First-principles data

At the r2SCAN level, PdPt4Sb2 (space group P4/mmm) shows a ΔE_hull of 57 meV/atom, a cohesion energy of 4.83 eV/atom, a D(E_F) of 0.46 per eV per atom, an unrenormalised electronic heat capacity coefficient of 7.56 mJ/(mol K²), a calculated density of 15.15 g/cm^3 and a formation energy with SOC of -0.230 eV/atom.